DFT results

formula, space group, method, single-crystal elastic constant C11 [GPa], single-crystal elastic constant C12 [GPa], single-crystal elastic constant C13 [GPa], single-crystal elastic constant C22 [GPa], single-crystal elastic constant C23 [GPa], single-crystal elastic constant C33 [GPa]
monoclinic AgSnGe2Te4, P2/m, r²SCAN+rVV10, 89.3, 34.6, 46.2, 90.4, 45.7, 77.6